DFT results

crystal & space group & theory & calculated electronic band gap [eV] \\
\hline
Sr2PbUS6 & R3 & r2SCAN+rVV10 & 0.66 \\